Task: estimate the HSE06 result for RbTiSbO$_4$ (space group P2$_1$/m, #11).
Answer: theoretical band-gap energy 4.16 eV

Task: estimate the MACE-MPA-0 (machine-learned potential) result for Sc$_2$Co$_3$Al (space group P6$_3$/mmc, #194).
Answer: lowest zone-center optical phonon frequency (negative if imaginary) 57.21 cm^-1